Y2IrPdAl4 (space group Amm2)
functional: r²SCAN
Y 4d electron count per atom (filled states): 2.0
occupied Y 4d band center relative to the Fermi level: -2.33 eV
Ir 5d electron count per atom (filled states): 8.2
occupied Ir 5d band center relative to the Fermi level: -2.97 eV
Pd 4d electron count per atom (filled states): 9.3
occupied Pd 4d band center relative to the Fermi level: -4.00 eV

rock-salt CaO (space group Fm-3m), Li on Ca's site, in the growth that favours it most
functional: r2SCAN with HSE06 band edges
remark: further charges may be stable
E_form (E_F at midgap): -0.09 eV

monoclinic Li2TlRhF6 (space group C2/c)
functional: r²SCAN
energy above the hull (EAH): 41 meV/atom
E_coh: 3.98 eV/atom
crystallographic density D_x: 5.40 g/cm^3
formation energy E_f calculated with spin–orbit coupling (SOC): -2.363 eV/atom

Na5H4F (space group R-3m), neutral Na interstitial, 30-atom cell
functional: SCAN+rVV10
remark: doubtful: the moment doesn't fit the electron count, so bands are partly filled on this k-mesh
calculated maximum bandgap in the neighbourhood of the Fermi energy: 3.469 eV
calculated energy separation between the highest filled and lowest empty states: 0.000 eV

chalcopyrite MgSiN2 (space group I-42d)
functional: r2SCAN50
calculated bandgap: 7.7 eV
observed: MgSiN2 (Pna21): band gap 5.6 eV (X-ray emission and absorption)

tetragonal Hf4IrBi2 (space group I4/mcm)
functional: r²SCAN
Hf 5d PDOS at E_F (states/eV/Hf atom): 0.52
Ir 5d PDOS at E_F (states/eV/Ir atom): 0.24
Bi 6s PDOS at E_F (states/eV/Bi atom): 0.004
Bi 6p PDOS at E_F (states/eV/Bi atom): 0.049

orthorhombic Sr2NiZn3 (space group Pmm2)
functional: r²SCAN
minimum Ni–Zn interatomic distance: 2.40 angstrom
first-neighbor distance r(Zn–Zn): 2.55 angstrom
minimum Sr–Zn interatomic distance: 3.21 angstrom
minimum Sr–Ni interatomic distance: 3.23 angstrom

Ga2AsP(001) with a LaZn5 overlayer
functional: r2SCAN with HSE06 band edges
remark: this method failed its lab check
n-type SBH: 0.68 eV
p-type SBH: 1.13 eV